| Compound | Symmetry | Method | Elastic constant (C45) [GPa] | Elastic constant (C46) [GPa] | Elastic constant (C56) [GPa] |
|---|---|---|---|---|---|
| triclinic FeIn₂SnO₆ | P1 | r²SCAN+U | -7.0 | 4.1 | -5.8 |